DFT results

When Pd2Si (space group Fm-3m, no. 225) is calculated with MACE-MPA-0 (machine-learned potential), the formation enthalpy is -0.63 eV atom⁻¹. In experiments on Pd2Si (P-62m), the formation enthalpy is -240.2 kJ/mol.
We ran PET-OMat-S (machine-learned potential) on Zr2HfC3 (space group P-3m1) and found that its formation enthalpy is -0.95 eV atom⁻¹.
When MgClF (space group P4/nmm, no. 129) is calculated with DFT-r2SCAN, the formation enthalpy is -2.83 eV atom⁻¹.
When Ca8Bi4SO (space group Cmmm, no. 65) is calculated with PBEsol+D3(BJ), the formation enthalpy is -1.57 eV atom⁻¹.
We ran DFT-r2SCAN on KFe4Sb12 (space group Im-3) and found that its formation enthalpy is -0.03 eV atom⁻¹.
When NaMgAs (space group P4/nmm, no. 129) is calculated with PET-OMAD-S+D3(BJ) (machine-learned potential), the formation enthalpy is -0.64 eV atom⁻¹.
We ran PET-MAD-S 1.6 (machine-learned potential) on GaScAl2N4 (space group R-3m) and found that its formation enthalpy is -1.31 eV atom⁻¹.
When HfZrW2C2 (space group P3m1, no. 156) (1 + 1 superlattice) is calculated with DFT-PBE (remark: doubtful: it includes the strain energy of another functional's geometry), the formation enthalpy is -0.41 eV atom⁻¹.
When CaCr2F10 (space group C2) is calculated with r2SCAN+U, the formation enthalpy is -3.00 eV atom⁻¹.
When D019 ZrNi3 is calculated with DFT-PBE (remark: doubtful: it includes the strain energy of another functional's geometry), the formation enthalpy is -0.47 eV atom⁻¹.
When HfTi2NbN4 (space group P-6m2) is calculated with DFT-PBEsol, the formation enthalpy is -1.68 eV atom⁻¹.
When Na6Pt3H10 (space group Fmmm, no. 69) is calculated with DFT-r2SCAN, the formation enthalpy is -0.42 eV atom⁻¹.